Computed values

- Sc3Cu2Zn in P-3m1, trigonal: r2SCAN elastic constant C11 162 GPa, elastic constant C12 60.7 GPa, elastic constant C13 51.2 GPa, elastic constant C33 170 GPa, elastic constant C44 42.4 GPa, elastic constant C14 -12.5 GPa
- BaNi2Ge2 in I4/mmm, tetragonal: r2SCAN crystal density 6.54 g/cc
- Cs2VBr2Cl4 in I4/mmm, tetragonal: r²SCAN+U+rVV10 Curie temp. 2.4 K, magnetic transition temperature from mean-field theory (MFT) 3.2 K, Θ_CW 3.2 K, width of the magnon spectrum 3.6 meV, spin wave stiffness D 13 meV Å², micromagnetic exchange stiffness 0.02 pJ/m
- AgPt2S4 in P2/m, monoclinic: HSE06 + spin-orbit coupling intrinsic Seebeck coefficient along the direction of highest electrical conductivity at 600 K -213 uV/K, intrinsic Seebeck coefficient along the direction of highest electrical conductivity at 900 K -453 uV/K, thermoelectric power of the undoped crystal along its second-best conducting axis at 600 K -330 uV/K, thermoelectric power of the undoped crystal along its second-best conducting axis at 900 K -537 uV/K, intrinsic thermopower along the third most conductive direction at 600 K -710 uV/K, intrinsic thermopower along the third most conductive direction at 900 K -11 uV/K
- BaSbSe2F in P-1, triclinic, holes: r²SCAN + spin-orbit coupling (remark: The undoped crystal's own electrons and holes change the coefficient by 10 μV/K or more up to 10¹⁸ per cm³ at 900 K, and the second set's often at heavier doping and lower temperature too. Those values hang on the gap, and on giving electrons and holes the same relaxation time. r2SCAN usually makes a gap too narrow. HSE06 gives these bands a gap of 1.77 eV) (PF/τ)_max (300 K) 8.9 ×10¹⁰ W/(m K² s), (PF/τ)_max (600 K) 14 ×10¹⁰ W/(m K² s), (PF/τ)_max (900 K) 14 ×10¹⁰ W/(m K² s)
- W2Co3Al in Cmmm, orthorhombic, under biaxial strain of -3.6% in the (001) plane, other dimensions fixed: HSE06 lowest zone-center optical phonon frequency (negative if imaginary) 49.42 1/cm
- ErPdSi in Pmmn, orthorhombic: r2SCAN average Bader volume per Er atom 15.1 Å3, average Bader volume per Pd atom 21.2 Å3, average Bader volume per Si atom 18.3 Å3
- C16H12N2O3 in P-1, triclinic: r²SCAN+rVV10 shifted to the HSE06 gap direct absorption onset at α = 1 μm⁻¹ 3.25 eV, computed blueshift of the absorption onset from the bandgap 0.09 eV, direct absorption onset at α = 10 μm⁻¹ 3.43 eV, α at 589 nm (direct transitions only) 0.00 per μm, theoretical maximum power conversion efficiency of a 0.5 μm thick solar cell from direct absorption 2.4 %